Within r²SCAN, antipolar orthorhombic HfO2 is found to have an average linear CTE at 100 K of 2.2 10⁻⁶/K, an average linear CTE at 200 K of 4.5 10⁻⁶/K, an average linear CTE at 300 K of 5.7 10⁻⁶/K, an average linear CTE at 400 K of 6.4 10⁻⁶/K, an average linear CTE at 500 K of 6.8 10⁻⁶/K and an average linear CTE at 700 K of 7.1 10⁻⁶/K. As measured, HfO2 (phase not stated) has a linear thermal expansion coefficient of 6.5 10⁻⁶/K (298 to 573 K, typical insulator ceramic).
WCoP2 (No. 194) was studied in r²SCAN, where its average linear CTE at 1000 K equals 7.7 10⁻⁶/K and its average linear CTE at 1300 K equals 7.8 10⁻⁶/K.
ZnO2 (Pa-3) was studied in r²SCAN, where its average linear CTE at 1000 K equals 11.1 10⁻⁶/K and its average linear CTE at 1300 K equals 11.2 10⁻⁶/K.